First-principles data

monoclinic U2(C2O4)F6·2H2O (space group C2/c); r2SCAN+U; volume of the conventional unit cell (80 atoms): 903.2 Å³
tetragonal ZnAgVO4 (space group I-4); PET-OMat-S (machine-learned potential); volume of the conventional unit cell: 222.7 Å³; number of formula units Z: 2; volume per atom: 15.91 Å³
NiAs-type RhBi; DFT (r2SCAN); volume of the conventional unit cell: 84.40 Å³; number of formula units Z: 2
orthorhombic La4AgAuN (space group Cmcm); DFT (r2SCAN); volume of the conventional unit cell: 779.5 Å³; number of formula units Z: 4